DFT results

TiPd15B8 [Cm], dilute limit of Ti doping | DFT (r2SCAN) | dopant solution energy: -0.15 eV | dopant solution energy at the solubility limit: 2.65 eV | dopant relaxation volume: 2.2 Å3 | binding energy E_bind between a dopant atom and a vacancy: 0.55 eV